Ag16Cd8Ge7RuS32 (space group P1) was studied in r²SCANh, where its net magnetic moment equals 0.00 μB/formula unit.
the Ru-Fe compound RuFe (space group Cmmm) was studied in PBE (remark: another spin order may be lower), where its magnetic moment equals 3.31 μB/formula unit.
the Eu-Au compound EuAu (space group Pm$\bar{3}$m) was studied in PBE, where its total spin moment equals 7.1 μB per formula unit.
Within r²SCAN, BaMnCuP2 (space group I-4m2) is found to have a net magnetic moment of 4.0 μB per formula unit.
Within PBEsol, the Ni-Ti-Al compound Ni$_{2}$TiAl (space group Fm$\bar{3}$m) is found to have a net magnetic moment of 0.00 μB per formula unit.
yttrium selenide (Y$_{5}$Se$_{6}$) (space group C2/m) was studied in r²SCAN, where its total spin moment equals 0.00 μB per formula unit.
Within BEEF-vdW, Mg$_{2}$NiS$_{2}$O$_{2}$ (space group Cmmm) (remark: another spin order may be lower) is found to have a total spin moment of 0.54 μB/formula unit.
CsTi$_{2}$OTe$_{2}$ (space group P4/mmm) was studied in PBEsol, where its total magnetic moment equals 0.00 μB/formula unit.
EuCuSH (space group P4/nmm) was studied in Hartree-Fock (remark: another spin order may be lower), where its net moment per formula unit equals 7.0 μB.
ThUSb$_{2}$N$_{2}$ (space group P4/nmm) was studied in r²SCAN (remark: the magnetic order is undecided), where its net moment per formula unit equals 1.94 μB.
VSiCSn (space group P3m1) was studied in LDA (remark: another spin order may be lower), where its magnetic moment equals 1.31 μB/formula unit.
the Sr-Au-Al compound SrAu$_{2}$Al$_{2}$ (space group P4/nmm) was studied in r²SCAN, where its total spin moment equals 0.00 μB/formula unit.
Within r²SCAN, zirconium indium carbide (Zr$_{4}$InC$_{3}$) (space group P6$_{3}$/mmc) is found to have a total magnetic moment of 0.00 μB/formula unit.
the Mn-Fe-Co compound Mn$_{2}$Fe$_{2}$Co$_{3}$ (space group Imm2) was studied in r²SCAN (remark: another spin order may be lower), where its total magnetic moment equals 16.07 μB/formula unit.
Within r²SCAN, Sc2Rh4O9 (space group P-3c1) is found to have a total magnetization of 0.00 μB per formula unit.
stannite Cu$_{2}$CoSnS$_{4}$ was studied in r²SCAN0 (remark: in its own antiferromagnetic order), where its magnetic moment equals 0.00 μB/formula unit.
Ta3S4 (space group P-3m1) was studied in r²SCAN+rVV10, where its total spin moment per formula unit equals 0.00 μB.
Within r²SCAN+rVV10, the Hf-Rh-Hg-Cd compound Hf$_{3}$Rh$_{4}$HgCd (space group I4mm) is found to have a magnetic moment per formula unit of 0.00 μB.
Within r²SCAN+rVV10, CdSiTe3 (space group C2/m) is found to have a net magnetic moment of 0.00 μB/formula unit.
cesium iron fluoride (Cs$_{2}$FeF$_{5}$) (space group P4/mmm) was studied in B1WC, where its total magnetic moment equals 0.00 μB/formula unit.
CsLaNb2O7 (space group Pmc21) was studied in r²SCAN, where its total spin moment per formula unit equals 0.00 μB.
monoclinic CsSnCl3 (space group P21/c) was studied in r²SCAN+rVV10, where its magnetic moment equals 0.00 μB per formula unit.
strontium neodymium osmium silicide (SrNd$_{3}$Os$_{4}$Si$_{12}$) (space group Imm2) was studied in r²SCAN (remark: 4f moments left out), where its total spin moment equals 0.00 μB per formula unit.
magnesium nitride (Mg$_{3}$N$_{2}$) (space group Ia$\bar{3}$) was studied in HSE06, where its total spin moment equals 0.00 μB per formula unit.